First-principles data

Q: What does r2SCAN+rVV10 with HSE06 band edges give for a zirconium nitride chloride/tin diselenide van der Waals heterostructure?
A: The CBM of ZrNCl relative to SnSe<sub>2</sub> is 0.531 eV.

Task: estimate the r²SCAN result for Co3IrAl4 in P4/mmm.
Answer: density of states at the Fermi level with spin-orbit coupling 0.23 per eV per atom and cohesive energy including spin-orbit coupling 4.99 eV/atom

Q: What does vdW-DF2 give for neutral interstitial N in MnPt<sub>5</sub>P in P4/mmm (28-atom simulation cell)?
A: The N(E) within ~0.4 eV of E<sub>F</sub> is 0.439 states/eV per atom, the spin polarization around the Fermi energy is 13.37 %, the net μ<sub>spin</sub> per cell is 17.26 Bohr magnetons and the maximum site-projected spin moment is 3.826 Bohr magnetons.

Q: What does r2SCAN + spin-orbit coupling give for electrons in Ga3AlN4 in Pm?
A: The S (600 K, doping 1e+18 cm⁻³) is -392 μV K⁻¹, the S (600 K, doping 1e+19 cm⁻³) is -203 μV K⁻¹ and the S (600 K, doping 1e+20 cm⁻³) is -66 μV K⁻¹.

Q: What does r2SCAN with HSE06 band edges give for F on O's site in clinopyroxene MgGeO3 in C2/c (site 8f at 0.12 0.26 0.12)?
A: The unpaired electron count at charge +1 is 0.00, the unpaired electron count at charge 0 is 1 and the unpaired electron count at charge -1 is 0.00.

Q: What does r2SCAN+rVV10 give for Ba<sub>4</sub>BiTe<sub>3</sub> in Pm-3m?
A: The reflectance at a wavelength of 450 nm is 23 %, the reflectance at a wavelength of 550 nm is 20 %, the reflectance at a wavelength of 633 nm is 19 % and the reflectance at a wavelength of 650 nm is 19 %.

Q: What does r²SCAN give for Ba<sub>3</sub>Ag<sub>3</sub>Al in C2/m?
A: The ΔH<sub>f</sub> is -0.24 eV/atom.

Q: What does r²SCAN give for IrSn in P6/mmm?
A: The ΔH<sub>f</sub> is -0.17 eV/atom.

Task: estimate the r²SCAN result for a (1 1 2)-oriented surface of YNi<sub>2</sub>Si<sub>2</sub> in I4/mmm (spin-unpolarized).
Answer: γ<sub>surf</sub> 1.81 J m-2

Q: What does r2SCAN + spin-orbit coupling give for holes in potassium lanthanum hexacyanoferrate(II) in P-31c (remark: The holes are so heavy that they may hop rather than move in bands, which the calculation assumes)?
A: The S (900 K, doping 1e+18 cm⁻³) is 796 μV K⁻¹, the S (900 K, doping 1e+19 cm⁻³) is 597 μV K⁻¹, the S (900 K, doping 1e+20 cm⁻³) is 399 μV K⁻¹ and the S (900 K, doping 1e+21 cm⁻³) is 200 μV K⁻¹.

Task: estimate the r2SCAN+rVV10 result for ScZr<sub>2</sub>NbFe<sub>8</sub> in P-4m2.
Answer: net magnetic moment μ 1.20 μ_B/atom

Q: What does r²SCAN give for Ti<sub>11</sub>Sb<sub>5</sub> in I422?
A: The net magnetic moment μ is 0.00 μ_B/atom.

Task: estimate the r2SCAN+rVV10 result for Tl2PdBrCl3 in Amm2.
Answer: C44 13.0 GPa, C55 10.3 GPa and C66 10.0 GPa

Q: What does r²SCAN give for MnCo<sub>4</sub> in I4/m?
A: The DOS at the Fermi level is 0.67 per eV per atom.

Q: What does r²SCAN give for a defect pair of Li incorporated on the Al sublattice and Li incorporated on the Al sublattice in aluminum nitride (remark: the host may rearrange around Li_Al–Li_Al(0); Li_Al–Li_Al can rearrange into a lower defect)?
A: The complex binding energy (positive = bound) for (Li<sub>Al</sub>-Li<sub>Al</sub>)<sup>0</sup> from Li<sub>Al</sub><sup>0</sup> + Li<sub>Al</sub><sup>0</sup> is 0.27 eV.

Task: estimate the r²SCAN result for Y<sub>2</sub>Zr<sub>8</sub>O<sub>19</sub> in P-4m2.
Answer: effective mass of electrons 0.84 m_0